Calculated properties

At the r²SCAN+rVV10 level, RuCuRbCl₆ (space group C2, No. 5) shows an energy above the convex hull of 47 meV/atom, an atomization energy per atom of 3.31 eV per atom and a ρ of 3.16 g cm⁻³.
At the HSE06 level, interstitial W in Sc2W3O12 (space group Pbcn) shows a (6+/5+) level relative to the valence band maximum of 0.44 eV, a (6+/5+) level's depth below the conduction band minimum of 5.30 eV, a (2+/+) level relative to the valence band maximum of 3.80 eV and a (2+/+) level's depth below the conduction band minimum of 1.94 eV.
According to PBEsol, wurtzite CdS (space group P63mc) (started as wurtzite) (remark: doubtful) has an εs of 9.6. Measurements on it find a static permittivity of 9.12.
At the r2SCAN level, SnCuPt₃ (space group C2/c, No. 15) shows a principal component of the electric field gradient at the copper site of 2.11 ×10²¹ V/m², a quadrupole asymmetry parameter for copper of 0.86, an absolute value of the nuclear quadrupole coupling constant of copper of 11.2 MHz, a max. NQR freq. (Cu) of 6.26 MHz, a principal component of the electric field gradient at the tin site of -6.49 ×10²¹ V/m² and a quadrupole asymmetry parameter for tin of 0.39.
According to r²SCAN+U, LaY3Mo4O14 (space group P-1) has a me* of 1.70 m_0.
According to r²SCAN+rVV10, C₁₂H₈CuN₈NiO₄ (space group C2/c, No. 15) has a shear modulus μ of 11.1 GPa, a tensile modulus of 28.6 GPa, a Poisson's ratio σ of 0.29, a ρ of 1.79 g cm⁻³, a bulk modulus B of 12.5 GPa and an A^U of 9.8.
According to r²SCAN+rVV10, Ca2ZnBi2 (space group Cmc21) has an elastic constant C11 of 93.3 GPa, an elastic constant C12 of 33.0 GPa, an elastic constant C13 of 26.7 GPa, an elastic constant C22 of 71.6 GPa, an elastic constant C23 of 22.2 GPa and an elastic constant C33 of 35.7 GPa.
According to r2SCAN, HfV4B2 (space group Cmmm) has an absolute value of the nuclear quadrupole coupling constant of boron of 0.533 MHz and a max. NQR freq. (B) of 0.266 MHz.
At the HSE03 level, ordered Ta₀.₇₅Nb₁.₂₅Mo (space group I4/mmm, No. 139) shows a theoretical band-gap energy of 0.00 eV.
At the G₀W₀@r²SCAN level, Ca3Cd2O5 (space group C2/m) shows a theoretical minimum direct gap minus fundamental gap from G0W0, excluding exciton binding of 0.54 eV.
At the r2SCAN level, ordered Zr₂Sn₀.₅Ge₀.₅C (space group P6̄m2, No. 187) shows an elastic constant C11 of 257 GPa, an elastic constant C12 of 75.1 GPa, an elastic constant C13 of 95.8 GPa, an elastic constant C33 of 264 GPa and an elastic constant C44 of 101 GPa.
According to r²SCAN with spin–orbit coupling, VS (space group Cmcm, No. 63) has a m_orb(V) for M ∥ b of -0.019 μ_B and an orbital moment per V atom (M ∥ a) of -0.019 μ_B.
According to r2SCAN, Sc₃Ce₂Si₄ (space group Pnma, No. 62) has a mean atoms-in-molecules (AIM) basin volume for Ce of 22.2 Å^3, a mean atoms-in-molecules (AIM) basin volume for Sc of 12.2 Å^3 and a mean atoms-in-molecules (AIM) basin volume for Si of 27.9 Å^3.
According to r2SCAN, a (101̄0) slab of AlPO₄ (space group P6₂22, No. 180) (a half-occupied layer of AlP termination above 2 O) has a filled surface-state level above Ev of 1.93 eV, an E_CBM − ESS (lowest unoccupied surface state) of 2.37 eV and a directionally averaged tensile surface stress of 2.2 N/m.
According to r2SCAN, a (101̄0) slab of NiZr₅Sb₃ (space group P6₃/mcm, No. 193) (Sb termination above Zr) has a perpendicular relaxation of the outermost antimony atoms away from the slab's central plane of 0.11 Å.
At the vdW-DF2 level, Pb₂MgSSe₂ (space group P3m1, No. 156) shows a theoretical min. direct gap of 0.968 eV.
At the r2SCAN level, IrRuFeTi (space group F4̄3m, No. 216) shows a density of electronic states at εF of 0.22 per eV per atom.
According to r2SCAN, W₃V₄Ti (space group P4/mmm, No. 123) has a shear modulus μ of 56.1 GPa, a tensile modulus of 155 GPa, a Poisson's ratio σ of 0.38, a ρ of 11.4 g cm⁻³, a bulk modulus B of 214 GPa and an A^U of 0.71.
According to r²SCANh, SnTi₂O₆ (space group P3̄1m, No. 162) has a theoretical band-gap energy of 3.29 eV.
At the r²SCAN shifted to the HSE06 gap with spin–orbit coupling level, BiGaNi₂Hf₂ (space group I4̄2d, No. 122) shows a theoretical excess of the optical onset over the energy gap of 0.54 eV, an absorption threshold for vertical transitions at α = 10 μm⁻¹ of 1.32 eV, a 589 nm absorption coefficient due to k-conserving transitions of 45 per μm and a limiting efficiency of a 0.5-micrometre-thick solar cell based on the direct absorption spectrum of 6.5 %.
According to r2SCAN, In₂PdMg₃La₃ (space group P6̄2m, No. 189) has a small-sphere absorption in water over the 400–700 nm range of 23 μm²/μm³ and a small-sphere absorption in water over the 700–1350 nm range of 6.0 μm²/μm³.
According to PBEsol, SnCaTe₂ (space group P4/mmm, No. 123) has a compression modulus of 44 GPa.
At the r²SCAN+U level, Sr2Fe(BO3)2 (space group C2/m) shows a shortest B–O bond length of 1.37 Å, a shortest Fe–O bond length of 2.11 Å and a shortest Sr–O bond length of 2.59 Å.
According to r2SCAN, Zn₂Mg₁₅Sr₂ (space group R3̄m, No. 166) has an E_f of -0.02 eV per atom.